First-principles data

Crystal, Symmetry, Theory, Remark, Result, experimental value
RbLaCu₂P₂, P3̄m1, DFT (r2SCAN), -, hull distance 0.0 meV per atom; E_coh 4.03 eV per atom; total density of states (TDOS) at EF 0.13 per eV per atom; γ_band 1.80 mJ/(mol K²); mass per unit volume 5.10 g/cc, -
Sc₂CoRh, P4/mmm, DFT (r2SCAN), -, hull distance 0.0 meV per atom; E_coh 5.25 eV per atom; total density of states (TDOS) at EF 0.32 per eV per atom; γ_band 3.00 mJ/(mol K²); mass per unit volume 6.52 g/cc, -
Ca2Mg2Cu, Cmc21, DFT (r2SCAN), -, hull distance 67 meV per atom; E_coh 2.35 eV per atom; total density of states (TDOS) at EF 0.54 per eV per atom; γ_band 6.40 mJ/(mol K²); mass per unit volume 2.45 g/cc, -
TiPtCu₂, P2₁/m, DFT (r2SCAN), -, hull distance 40 meV per atom; E_coh 5.01 eV per atom; total density of states (TDOS) at EF 0.65 per eV per atom; γ_band 6.16 mJ/(mol K²); mass per unit volume 11.3 g/cc; ΔEf with SOC -0.466 eV per atom, -
Li₄NiHgSn₂, P4̄m2, DFT (r2SCAN), -, hull distance 16 meV per atom; E_coh 2.60 eV per atom; total density of states (TDOS) at EF 0.29 per eV per atom; γ_band 5.44 mJ/(mol K²); mass per unit volume 6.58 g/cc; ΔEf with SOC -0.375 eV per atom, -
Sc2Rh3Si5, C2/c, DFT (r2SCAN), -, hull distance 12 meV per atom; E_coh 5.69 eV per atom; total density of states (TDOS) at EF 0.34 per eV per atom; γ_band 7.9 mJ/(mol K²); mass per unit volume 5.82 g/cc, -
La₃Tl₅, Cmcm, DFT (r2SCAN), -, hull distance 0.0 meV per atom; E_coh 3.32 eV per atom; total density of states (TDOS) at EF 0.60 per eV per atom; γ_band 11.28 mJ/(mol K²); mass per unit volume 9.90 g/cc; ΔEf with SOC -0.604 eV per atom, -
Rb₂U₂NpS₆, C2/m, r²SCAN+rVV10, -, hull distance 8 meV per atom; E_coh 5.21 eV per atom; total density of states (TDOS) at EF 0.14 per eV per atom; γ_band 3.6 mJ/(mol K²); mass per unit volume 5.31 g/cc, -
Mo3Cr3C, Fd-3m, DFT (r2SCAN), -, hull distance 148 meV per atom; E_coh 4.90 eV per atom; total density of states (TDOS) at EF 0.81 per eV per atom; γ_band 13.37 mJ/(mol K²); mass per unit volume 8.57 g/cc, -
Zr₂Ir₃In₂, R3̄m, DFT (r2SCAN), -, hull distance 0.0 meV per atom; E_coh 6.09 eV per atom; total density of states (TDOS) at EF 0.27 per eV per atom; γ_band 4.48 mJ/(mol K²); mass per unit volume 12.28 g/cc; ΔEf with SOC -0.717 eV per atom, -
PrSn3, Pm-3m, DFT (r2SCAN), 4f levels left out, hull distance 42 meV per atom; total density of states (TDOS) at EF 0.64 per eV per atom; γ_band 6.00 mJ/(mol K²); mass per unit volume 7.56 g/cc; ΔEf with SOC -0.486 eV per atom, "formation enthalpy -0.6064 eV/atom (AuCu3 type, 298 K, DTA)"
NiSiAsP₂, Cm, DFT (r2SCAN), -, hull distance 103 meV per atom; E_coh 4.00 eV per atom; total density of states (TDOS) at EF 0.31 per eV per atom; γ_band 3.65 mJ/(mol K²); mass per unit volume 4.54 g/cc, -